Simulation summary

Task: estimate the r2SCAN result for the Ba-Cu-Au compound Ba6CuAu3 (P2_1/m).
Answer: unit cell volume 831.0 Å³, number of formula units Z 2 and volume per atom 41.55 Å³

Task: estimate the PBE result for the tungsten manganese arsenide WMnAs (P4/nmm).
Answer: volume of the conventional unit cell 84.93 Å³ and number of formula units Z 2

Q: What does r2SCAN+rVV10 give for CrNa4O2F3 (C2/m)?
A: The cell volume (Z = 4) is 442.4 Å³.

Q: What does LDA give for the tin silicide SnSi7 (P-43m)?
A: The unit cell volume (8 atoms) is 171.6 Å³ and the volume per atom is 21.45 Å³.

Q: What does PBEsol give for AgCdCl3 (C2/m)?
A: The unit-cell volume is 479.8 Å³, the number of atoms in the cell is 20 and the volume per atom is 23.99 Å³.

Task: estimate the HSEsol result for the Sr-Ca-Cd-Ga compound SrCaCdGa (F-43m).
Answer: unit cell volume 446.1 Å³ and number of atoms in the cell 16

Task: estimate the HSE06 result for kesterite Cu2CdGeSe4.
Answer: unit-cell volume (Z = 2) 375.8 Å³

Q: What does r2SCAN give for the Rh-Ru-Pt compound RhRu6Pt (P-6m2)?
A: The volume of the unit cell (Z = 1) is 109.7 Å³.